Computed values

PET-OMat-S (machine-learned potential) gives ZrVCu2Ge4 in P4mm a cell volume (8 atoms) of 123.5 Å³.
r2SCAN gives Heusler Rh2MnPb a cell volume of 257.0 Å³ and a number of formula units Z of 4.
PBE predicts that KTlIn2C2 in P-6m2 has a cell volume of 134.4 Å³ and a number of atoms in the cell of 6.
r2SCAN+rVV10 gives Sr5Ag2N in Fmmm a cell volume of 1088 Å³, a number of atoms in the cell of 32 and a volume per atom of 34.01 Å³.
MACE-MPA-0 (machine-learned potential) predicts that chalcopyrite MgSnAs2 in I-42d has a cell volume (Z = 4) of 455.1 Å³ and a volume per atom of 28.44 Å³.
MS2 predicts that HfTaInAl in P4mm has a cell volume of 74.10 Å³ and a number of atoms in the cell of 4.
r2SCAN predicts that InSn2SbO8 in Immm has a cell volume of 292.1 Å³, a number of formula units Z of 2 and a volume per atom of 12.17 Å³.
r2SCAN predicts that La3Au2Si4 in C2/m has a cell volume of 411.7 Å³ and a number of formula units Z of 2.
r2SCAN gives AgCu2PTe4 in Ama2 a cell volume of 861.9 Å³ and a number of formula units Z of 4.
PBE gives Y2O3 in R-3c a cell volume (hexagonal axes, 30 atoms) of 443.0 Å³.
r2SCAN+U predicts that MnWF5 in I-4 has a cell volume of 213.2 Å³ and a number of formula units Z of 2.
r2SCAN predicts that BaAl2S4 in Cccm has a cell volume (28 atoms) of 722.7 Å³ and a volume per atom of 25.81 Å³.
r2SCAN gives MgIn2Se4 in I-42m a cell volume of 402.2 Å³ and a number of atoms in the cell of 14.
PET-OMat-S+D3(BJ) (machine-learned potential) gives KZn4P3 in R-3m a cell volume (hexagonal axes, 24 atoms) of 466.3 Å³ and a volume per atom of 19.43 Å³.
optB88-vdW gives Nb3TiRh2 in P4mm a cell volume of 100.0 Å³, a number of atoms in the cell of 6 and a volume per atom of 16.67 Å³.
PBEsol gives CdMgSTe in I-4m2 a cell volume of 361.9 Å³, a number of atoms in the cell of 16 and a volume per atom of 22.62 Å³.
r2SCAN predicts that Tl2SeS2 in Imm2 has a cell volume of 279.8 Å³, a number of atoms in the cell of 10 and a volume per atom of 27.98 Å³.
r2SCAN gives Sc4CP2 in Pbam a cell volume (14 atoms) of 250.6 Å³.
r2SCAN gives Li3FeMoO5 in P1 a cell volume (Z = 3) of 265.5 Å³.
PBEsol gives ZrCoGe2 in P4/nmm a cell volume (Z = 2) of 125.0 Å³ and a volume per atom of 15.62 Å³.
PBE predicts that Ag3In3GaSb in Pm has a cell volume of 189.1 Å³, a number of formula units Z of 1 and a volume per atom of 23.64 Å³.
PBEsol predicts that Ta3Mo3Pt2 in R32 has a cell volume (hexagonal axes, 24 atoms) of 385.9 Å³.
r2SCAN gives Sc4SbGaN2 in P-6m2 a cell volume (Z = 1) of 130.4 Å³ and a volume per atom of 16.30 Å³.
r2SCAN predicts that TiSe in Pnma has a cell volume of 140.4 Å³ and a number of formula units Z of 4.
PET-OMat-S (machine-learned potential) predicts that Al7As5Sb2 in R3m has a cell volume (hexagonal axes) of 1065 Å³ and a number of atoms in the cell of 42.
MACE-MPA-0 (machine-learned potential) gives Al2PAs in P-4m2 a cell volume of 87.77 Å³, a number of atoms in the cell of 4 and a volume per atom of 21.94 Å³.
r2SCAN predicts that BaSbO3 in C2/c has a cell volume of 617.2 Å³ and a number of formula units Z of 8.
SevenNet-0 (machine-learned potential) gives ScGaN2 in Cm a cell volume of 315.3 Å³ and a number of formula units Z of 6.
EAM (force field) predicts that PtCoPd in Imm2 has a cell volume of 81.27 Å³, a number of formula units Z of 2 and a volume per atom of 13.54 Å³.
PET-OMAD-S (machine-learned potential) predicts that SrLi2SiTe4 in P-421m has a cell volume (Z = 2) of 494.9 Å³.
PBEsol predicts that L10 FePd has a cell volume of 26.31 Å³ and a number of formula units Z of 1.
rev-vdW-DF2 predicts that alpha-SnO has a cell volume (4 atoms) of 71.67 Å³.